Crystal & Space group & Method & Result \\
\hline
Mo2C & Pbcn & DFT-r2SCAN & mean Bader basin volume (Mo) 14.0 Å³; mean Bader basin volume (C) 9.2 Å³ \\
Ni3Co2Te8 & C2/m & DFT-r2SCAN & mean Bader basin volume (Ni) 12.6 Å³; mean Bader basin volume (Co) 12.2 Å³; mean Bader basin volume (Te) 29.9 Å³ \\